{"compound": "K₂Cu₂MnTe₄", "space_group": "C2/m, No. 12", "method": "r2SCAN+rVV10", "computed band gap [eV]": 0.0}
{"compound": "Rb16K15InO8Cl16", "space_group": "Cm", "method": "HSE06", "computed band gap [eV]": 1.9}